Calculated properties

| crystal | symmetry | method | result |
|---|---|---|---|
| Pb2Fe4W | Ibam, orthorhombic | r2SCAN | unit cell volume 492.2 Å³; number of formula units Z 4 |
| Zr2CaF11 | Ibam, orthorhombic | r2SCAN | unit cell volume (Z = 4) 845.0 Å³; volume per atom 15.09 Å³ |
| SnAu2In2 | P-3m1, trigonal | MACE-MPA-0 (machine-learned potential) | conventional cell volume 123.3 Å³; number of formula units Z 1 |
| Ga3TcMg2 | R-3m, rhombohedral | r2SCAN | unit cell volume (hexagonal axes) 301.3 Å³; number of formula units Z 3 |
| Nb3Te | Pm-3n, cubic | LDA | unit cell volume 138.8 Å³; number of atoms in the cell 8 |
| BaCrHfO6 | P21 | r2SCAN | volume of the unit cell 1057 Å³; number of formula units Z 8 |
| C5H12Se4 | I-4 | rVV10 | cell volume V 516.1 Å³; number of formula units Z 2 |
| Ba4P2S | Fd-3m, cubic | PBE0 | unit cell volume (Z = 8) 2353 Å³ |
| TaTiBa2O6 | P4/mmm, tetragonal | SevenNet-0 (machine-learned potential) | cell volume (Z = 1) 137.4 Å³; volume per atom 13.74 Å³ |
| CdRb2SiTe4 | I-42m, tetragonal | PET-OMAD-S (machine-learned potential) | unit-cell volume (16 atoms) 543.0 Å³ |
| NbTa2Ge6 | C222, orthorhombic | SevenNet-0 (machine-learned potential) | unit cell volume (Z = 2) 296.4 Å³ |
| RuDyB2 | Pnma, orthorhombic | PBEsol | unit cell volume 193.8 Å³; number of formula units Z 4 |
| half-Heusler CoMnTe | - | PBEsol | unit cell volume (Z = 4) 191.9 Å³ |
| HCdOF | P6_3mc, hexagonal | MACE-MPA-0 (machine-learned potential) | cell volume V 106.6 Å³; number of atoms in the cell 8; volume per atom 13.33 Å³ |
| WNb2Zr | Fm-3m, cubic | PBEsol | volume of the unit cell (Z = 4) 283.4 Å³ |
| B1 aluminium antimonide | - | SevenNet-0 (machine-learned potential) | unit cell volume 190.2 Å³; number of formula units Z 4; volume per atom 23.77 Å³ |
| zirconium(IV) sulfide | P2_1/c, monoclinic | GFN1-xTB (tight binding) | unit cell volume (12 atoms) 253.1 Å³ |
| Cs2KScV2O8 | P3m1 | CHGNet 0.3.0 (machine-learned potential) | cell volume 252.4 Å³; number of formula units Z 1; volume per atom 18.03 Å³ |
| CdSrSi | P-6m2, hexagonal | PBEsol | unit cell volume (3 atoms) 78.43 Å³ |
| vanadium(III) oxyfluoride | P4_12_12, tetragonal | MACE-MPA-0 (machine-learned potential) | cell volume V (12 atoms) 138.0 Å³ |
| Hf4Ti2In3 | C2/m | r2SCAN | unit cell volume (18 atoms) 373.1 Å³; volume per atom 20.73 Å³ |
| Ca2BN2Cl | Pnma, orthorhombic | r2SCAN | unit-cell volume (24 atoms) 406.8 Å³ |
| CaAlAsO | P63mc | PBEsol | cell volume 146.3 Å³; number of atoms in the cell 8 |
| Li3RbBr4 | I-42m, tetragonal | r2SCAN | unit cell volume 452.8 Å³; number of formula units Z 2 |